{"formula": "TiNiPtGa", "sg": "F4̄3m, cubic", "xc": "DFT (r2SCAN)", "energy above hull (E_hull) [meV/atom]": 51, "energy of cohesion [eV per atom]": 5.16, "total density of states (TDOS) at E_F [per eV per atom]": 0.78, "γ_band [mJ/(mol K²)]": 7.32, "density [g/cm³]": 11.07, "formation energy per atom including spin-orbit coupling [eV per atom]": -0.687}
{"formula": "Sr₃W₂N₆", "sg": "I4/mmm, tetragonal", "xc": "DFT (r2SCAN)", "energy above hull (E_hull) [meV/atom]": 0.0, "energy of cohesion [eV per atom]": 5.61, "total density of states (TDOS) at E_F [per eV per atom]": 0.10, "γ_band [mJ/(mol K²)]": 2.5, "density [g/cm³]": 7.27, "formation energy per atom including spin-orbit coupling [eV per atom]": -1.053}